BP (R3m) by HSE06+D3 → calculated band gap 2.0 eV [experimental value: BP (adamantine, F-43m): band gap = 2.0 eV (300 K)]
Br$_{7}$FeZr (Pc) by DFT-HSE06 → sizes of the largest moments within atomic spheres (Fe) 3.88 μB, sizes of the largest moments within atomic spheres (Br) 0.20 μB